Simulation summary

Ni2AgAl5 in P2 was studied in DFT (PBEsol), where its electronic density of states near the Fermi level (within about 0.2 eV) equals 0.330 states/eV per atom.
Rb₃Pb₂PaS₆ in C2/m, No. 12 was studied in r2SCAN+rVV10, where its distance to the convex hull equals 0.0 meV atom⁻¹, its crystal binding energy relative to isolated atoms equals 4.25 eV/atom, its mass per unit volume equals 5.21 g cm⁻³ and its ΔHf (incl. SOC) equals -1.376 eV/atom.